First-principles data

formula; symmetry; case; theory; remark; result
diamond cubic elemental silicon; Fd-3m; Pd_Si defect; HSE06; -; "net spin moment (charge +2) 0 μB; net spin moment (charge +1) 1 μB"
hexagonal boron nitride; -; (B_N–V_N) defect complex; HSE06; B_N–v_N(-2) has rearranged away from the named sites; net spin moment (charge -2) 1 μB
alpha-gallium(III) nitride; -; (Cd_Ga–F_i) defect complex; HSE06; "Cd_Ga–F_i(+1) can rearrange into a lower defect; Cd_Ga–F_i can rearrange into a lower defect; another spin is within 0.1 eV"; net spin moment (charge +1) 1 μB
low quartz (silicon dioxide); -; (F_i–F_i) defect complex; HSE06; -; net spin moment (charge -2) 0 μB
zinc-blende indium(III) phosphide; F-43m; Ga_P defect; HSE06; Ga_P(+1) can rearrange into a lower defect; net spin moment (charge +1) 3 μB
baddeleyite-type hafnium dioxide; -; (Sn_Hf–Ti_Hf) defect complex; HSE06; -; "net spin moment (charge +1) 1 μB; net spin moment (charge 0) 0 μB; net spin moment (charge -1) 1 μB; net spin moment (charge -3) 1 μB"
β-gallia; C2/m; (Ca_Ga–Si_Ga) defect complex; HSE06; -; "net spin moment (charge +1) 1 μB; net spin moment (charge 0) 0 μB"
3C-gallium(III) phosphide; -; (O_P–V_P) defect complex; HSE06; "O_P–v_P(-2) can rearrange into a lower defect; O_P–v_P can rearrange into a lower defect"; net spin moment (charge -2) 0 μB
beta-trisilicon tetranitride; -; (P_Si–Ti_Si) defect complex; HSE06; -; "net spin moment (charge +1) 0 μB; net spin moment (charge 0) 1 μB; net spin moment (charge -2) 1 μB"
HfSiO4; I41/amd; vacancy of O next to a vacancy of Si; HSE06; "the host may rearrange around v_O–v_Si(+1); v_O–v_Si can rearrange into a lower defect"; net spin moment (charge +1) 1 μB
wurtzite aluminium nitride; P6_3mc; (Ge_Al–H_i) defect complex; HSE06; -; "net spin moment (charge +2) 0 μB; net spin moment (charge 0) 0 μB; net spin moment (charge -2) 0 μB"
alpha-calcium difluoride; -; H_i defect; HSE06; -; "net spin moment (charge +1) 0 μB; net spin moment (charge -1) 0 μB"
cassiterite (stannic oxide); -; (Al_Sn–Zn_Sn) defect complex; HSE06; the host may rearrange around Al_Sn–Zn_Sn(-1); net spin moment (charge -1) 0 μB
4H-carborundum; -; (Sc_Si–V_Si) defect complex; HSE06; "Sc_Si–v_Si(-2) can rearrange into a lower defect; Sc_Si–v_Si can rearrange into a lower defect; another spin is within 0.1 eV"; net spin moment (charge -2) 3 μB
2H-tungsten disulphide; -; H_i defect; HSE06; -; "net spin moment (charge +1) 0 μB; net spin moment (charge 0) 1 μB; net spin moment (charge -1) 0 μB"
hafnium zirconate; Pc; (Ga_Hf–V_O) defect complex, atomically ordered alloy; HSE06; -; "net spin moment (charge +2) 1 μB; net spin moment (charge +1) 0 μB; net spin moment (charge -1) 0 μB; net spin moment (charge -2) 1 μB; net spin moment (charge -3) 0 μB"
rutile germanium oxide; P4_2/mnm; (Al_Ge–H_i) defect complex; HSE06; -; net spin moment (charge 0) 0 μB
diamond (carbon); -; (Ge_C–Ge_C) defect complex; HSE06; -; "net spin moment (charge +1) 1 μB; net spin moment (charge 0) 0 μB"
monoclinic zirconium oxide; -; (F_O–Mg_Zr) defect complex; HSE06; -; net spin moment (charge -1) 0 μB
diamond-cubic germanium; Fd-3m; (In_Ge–Li_i) defect complex; HSE06; -; net spin moment (charge 0) 0 μB
2H-molybdenum(IV) sulfide; P6_3/mmc; (Cl_S–V_S) defect complex; HSE06; Cl_S–v_S(+1) has its parts in two layers; net spin moment (charge +1) 0 μB
cubic indium sesquioxide; -; (Mg_In–F_i) defect complex; HSE06; Mg_In–F_i can rearrange into a lower defect; "net spin moment (charge -1) 1 μB; net spin moment (charge -2) 0 μB"
zinc-blende SiGe; -; (V_Ge–V_Si) defect complex, atomically ordered alloy; HSE06; "v_Ge–v_Si can rearrange into a lower defect; another spin is within 0.1 eV"; "net spin moment (charge -1) 1 μB; net spin moment (charge -2) 2 μB"
cubic aluminium arsenide; -; (O_As–V_As) defect complex; HSE06; "the host may rearrange around O_As–v_As(0); O_As–v_As can rearrange into a lower defect"; net spin moment (charge 0) 0 μB
cubic yttrium(III) oxide; Ia-3; (Al_Y–V_Y) defect complex; HSE06; the host may rearrange around Al_Y–v_Y(0); net spin moment (charge 0) 1 μB
sinoite (disilicon dinitride oxide); -; P_Si defect; HSE06; some electrons of P_Si(-3) may be the host's own; net spin moment (charge -3) 0 μB
α-aluminium oxide; R-3c; N_O defect; HSE06; -; "net spin moment (charge +3) 0 μB; net spin moment (charge +2) 1 μB; net spin moment (charge 0) 1 μB; net spin moment (charge -1) 0 μB"